Computed values

Cd2MgSSe2 (Imm2, no. 44) / DFT (r2SCAN) / mean electron mass 0.17 electron masses
Cu8Au2Ga (P-1) / DFT (r2SCAN) / energy of formation 0.0 eV per atom
Bi2Ni (Pa-3, no. 205), (0 0 1) surface, 9.7-Å-thick slab / DFT-PBEsol / work function 3.9 eV
bixbyite In2O3, substitutional C impurity at the O site adjacent to a substitutional Zr impurity at the In site / PBE0 (remark: the host may rearrange around C_O–Zr_In(+5); C_O–Zr_In(+5) may not be converged; C_O–Zr_In(+2) has rearranged away from the named sites) / transition level above valence band (+5/+2) 2.34 eV
FeGaV (I4mm, no. 107) / DFT (r2SCAN) (remark: metallic, and in good metals electrons carry most of the heat) / bulk over shear modulus 1.76 / longitudinal sound speed 5.45 km/s / transverse sound speed 3.10 km/s / mean sound speed 3.45 km/s / Debye temperature 437 K / minimum lattice thermal conductivity 1.2 W/(m K)
FeHf3Sn2Zr3 (P-62m, no. 189) / DFT (r2SCAN) / plasma frequency 3.08 eV / rms Fermi velocity 3.23 ×10⁵ m/s / resistivity times mean free path 17.7 ×10⁻¹⁶ Ω m² / lowest plasma frequency 1.57 eV / highest plasma frequency 4.85 eV / resistivity times mean free path along best axis 7.44 ×10⁻¹⁶ Ω m²
rhombohedral LaAlO3(01-12)/Pt(100) / r2SCAN+rVV10 (remark: this method missed its lab check) / static permittivity of the film along the normal 26.2
GaLa6Mg (I4/mmm, no. 139) / DFT (r2SCAN) / field gradient Vzz (Mg) -0.72 ×10²¹ V/m² / field gradient's asymmetry (Mg) 0.00 / quadrupole coupling size (Mg) 3.49 MHz / highest NQR line (Mg) 1.05 MHz / field gradient Vzz (Ga) -1.64 ×10²¹ V/m² / field gradient's asymmetry (Ga) 0.00
AgNa3O2 (Ibam, no. 72), at a temperature of 300 K / DFT (r2SCAN) / frequency below which heat is carried (50%) 60 cm-1 / frequency below which heat is carried (90%) 212 cm-1
La4PTe3 (R-3m, no. 166) / r2SCAN+rVV10 / interband ε2 (3 eV) 3.7 / interband ε2 (5 eV) 9.3
Ba3GaN3 (P63/m) / hybrid DFT (HSE06) / calculated band gap 1.2 eV
pseudowollastonite-type O3SiSr, O monovacancy, Wyckoff site 8f, x = 0.22, y = 0.41, z = 0.38 / DD-RSH-CAM (remark: further charges may be stable) / transition level above valence band (+1/0) 4.75 eV / transition level below conduction band (+1/0) 4.18 eV
Cs2I4Mg (I4/mmm, no. 139), neutral Mg monovacancy, 35-atom cell, chemical potentials of the pure elements / DFT (r2SCAN) / defect formation energy 5.1 eV
Sr3TeSe2 (P-3m1) / r2SCAN+rVV10 and r2SCAN / electron Frohlich coupling 1.60 / electron polaron binding 39 meV / electron polaron mass 0.53 m_e / hole Frohlich coupling 2.06 / hole polaron binding 50 meV / hole polaron mass 1.1 m_e
CuGaIn (P4/nmm, no. 129) / DFT (r2SCAN) / electrons per atom (filled shells, Ga 4s) 1.2 / band centre from the Fermi level (filled shells, Ga 4s) -6.16 eV / electrons per atom (filled shells, Ga 4p) 2.1 / band centre from the Fermi level (filled shells, Ga 4p) -3.48 eV
Sc2Ni2Pb (Immm) / vdW-DF2 / density of states within about 0.2 eV of the Fermi level 0.639 states/eV per atom
Ba2Pb (Pnma) / DFT (r2SCAN) / hole mass (along b) 0.15 m_e / hole mass (along c) 0.98 m_e / hole mass (along a) 1.2 m_e
AsRhS4 (C2/m, no. 12) / hybrid DFT (HSE06) / calculated least direct gap 1.67 eV / calculated band gap with spin-orbit coupling 1.42 eV
Fe4HfNi15 (P4/mmm, no. 123) / DFT (r2SCAN) / magnetisation 1.12 T / spin polarisation at Fermi level -58 %
Nb2Ru3Ga (Cmmm) / DFT (r2SCAN) / interband ε2 (3 eV) 29 / interband ε2 (5 eV) 15
Cu2O7V2 (Fdd2, no. 43), (0 1 0) surface, outermost layer O, subsurface CuO / DFT (r2SCAN) / surface energy 0.5 J/m²
AlGaInSb3 (Imm2, no. 44), (0 1 0) surface, outermost layer AlGaInSb3, subsurface AlGaInSb3, from the bulk band edges / r2SCAN+rVV10 / surface electron affinity 4.1 eV
Ag4In5Sr2 (Fmmm, no. 69) / DFT (r2SCAN) / reflectance (450 nm) 61 % / reflectance (550 nm) 63 % / reflectance (633 nm) 64 % / reflectance (650 nm) 64 %
TaSe4At (P-1) / r2SCAN+rVV10 / resistivity times mean free path along worst axis 324 ×10⁻¹⁶ Ω m²
DyLiO12P4 (C2/c, no. 15) / DFT (r2SCAN) / static permittivity 6
CsO12Se2Ta3 (P-3m1, no. 164) / DFT (r2SCAN) (remark: has imaginary modes) / highest polar longitudinal frequency 985 cm-1
C10H10N2O3 (P-1) / r2SCAN+rVV10 / shear modulus 8.7 GPa / Young's modulus 23.0 GPa / Poisson ratio 0.33 / density 1.63 g/cm³ / hydrostatic bulk modulus 17.7 GPa / universal anisotropy index 7.5
AuBr2Cs (R-3m, no. 166) / r2SCAN+rVV10 / mean Bader charge (Cs) 0.87 e / mean Bader charge (Au) 0.13 e / mean Bader charge (Br) -0.50 e
ScPt5 (C2/m) / DFT (r2SCAN) / mean Bader charge (Sc) 1.71 e / mean Bader charge (Pt) -0.34 e
Zn2SiTe4 (I-4) / r2SCAN+rVV10 / density 5.46 g/cm³ / energy above competing phases 14 meV/atom / cohesive energy 2.93 eV/atom
ordered Ta0.5Nb0.5Mo (P4/mmm, no. 123) / DFT (r2SCAN) / bulk modulus 234 GPa
Cs2Mn3Se4 (Ibam, no. 72) / r2SCAN+rVV10 / energy above hull 0.0 meV/atom / cohesive energy 3.76 eV/atom / density 4.77 g/cm³